Simulation summary

r²SCAN shifted to the HSE06 gap gives GaLiK<sub>2</sub>As<sub>2</sub> in Cmce a refractive index at 589 nm (along a) of 3.39, a refractive index at 589 nm (along b) of 3.16 and a refractive index at 589 nm (along c) of 3.25.
r2SCAN meta-GGA gives Ga<sub>5</sub>IrLa in P4/mmm a plasma frequency of 4.84 eV, a rms Fermi velocity of 7.60 ×10⁵ m/s, a resistivity times mean free path of 16.7 ×10⁻¹⁶ Ω m², a lowest plasma frequency of 3.82 eV, a highest plasma frequency of 5.28 eV and a resistivity times mean free path along best axis of 14.1 ×10⁻¹⁶ Ω m².
r²SCAN+rVV10 gives OsLa<sub>6</sub>I<sub>10</sub> in P-1 a hydrostatic bulk modulus of 16.6 GPa.
HSE06 hybrid DFT gives Hg3PClI2 in Pm an electron effective mass of 0.18 electron masses.
r2SCAN meta-GGA gives AlRu<sub>4</sub>Sc<sub>5</sub> in P4/mmm an interband ε2 (0.5 eV) of 56, an interband ε2 (0.75 eV) of 21, an interband ε2 (1 eV) of 8.9, an interband ε2 (1.25 eV) of 5.7, an interband ε2 (1.5 eV) of 9.9 and an interband ε2 (2 eV) of 13.
HSE06 hybrid DFT predicts that AlAuS<sub>2</sub> in C2/c ((001) in-plane biaxial strain of +0.75%) has a calculated smallest direct gap of 2.075 eV.
HSE12s gives SrHg2In2 in I4/mmm (on the lattice of SrHg2Al2) a lowest optical phonon at the zone centre (negative if imaginary) of 48.13 cm⁻¹.
r2SCAN meta-GGA predicts that MnGaSn in I4/mmm has a nearest neighbours (Mn–Ga) of 2.69 Å and a nearest neighbours (Ga–Sn) of 2.73 Å.
r2SCAN meta-GGA predicts that Pd<sub>5</sub>Sc<sub>4</sub>Ca in P4/mmm has a volume of 18.6 Å³ per atom.
HSE06 hybrid DFT gives a P<sub>Ga</sub> center in chalcopyrite AlGaP<sub>2</sub> a transition level above valence band (+2/+1) of 1.16 eV, a transition level below conduction band (+2/+1) of 1.13 eV, a transition level above valence band (+1/0) of 1.54 eV, a transition level below conduction band (+1/0) of 0.75 eV, a transition level above valence band (0/-1) of 2.05 eV and a transition level below conduction band (0/-1) of 0.23 eV.
r²SCAN+rVV10 gives Cs3PtO2 in Pnnm an electron mass (along a) of 4.1 m_e, an electron mass (along c) of 6.1 m_e and an electron mass (along b) of 32 m_e.
r2SCAN meta-GGA gives Ca2Ag12Al5 in R-3m an elastic constant (C11) of 129 GPa, an elastic constant (C12) of 68.8 GPa, an elastic constant (C13) of 58.0 GPa, an elastic constant (C33) of 152 GPa, an elastic constant (C44) of 33.7 GPa and an elastic constant (C14) of 1.8 GPa.
r²SCAN+rVV10 with HSE06 band edges gives W vacancy in 3R-WSe2 in R3m (in the growth that favours it most) (remark: further charges may be stable) a formation energy with Fermi level in mid gap of 3.21 eV.
PBEsol+DMFT predicts that Zn<sub>2</sub>Rh<sub>4</sub>TiGe in P4/mmm has a largest lasting moment of a d shell in the paramagnet of 0.044 μB, a largest instantaneous moment of a d shell of 1.540 μB and a mass enhancement of the quasiparticles of 1.110.
r2SCAN meta-GGA gives the Zn<sub>6</sub>Ni<sub>6</sub>Ca (011) surface in Immm (spin polarization neglected) a surface energy of 1.55 J/m².
r2SCAN meta-GGA gives Mn2NiPt9 in P4/mmm a sizes of spin moments (with spin-orbit coupling, Mn) of 4.05 μB, a sizes of spin moments (with spin-orbit coupling, Ni) of 0.90 μB, a sizes of spin moments (with spin-orbit coupling, Pt) of 0.17 μB and a net spin moment (with spin-orbit coupling) of 10.38 μB per formula unit.